Formula	Symmetry	Method	Result
orthorhombic barium titanium oxide Ba$_2$TiO$_4$	Pnma	r2SCANh	unit cell volume (28 atoms) 427.3 Å³; volume per atom 15.26 Å³
orthorhombic ClRhTe	Pmmn	r2SCAN+rVV10	volume of the conventional unit cell 139.5 Å³; number of atoms in the cell 6
monoclinic sodium iron oxide Na$_4$FeO$_3$	P2$_1$/c	r2SCAN+U	unit-cell volume 933.8 Å³; number of formula units Z 8
tetragonal AlAsGa$_2$P$_2$	I$\bar{4}$m2	LDA	cell volume V 249.5 Å³; number of formula units Z 2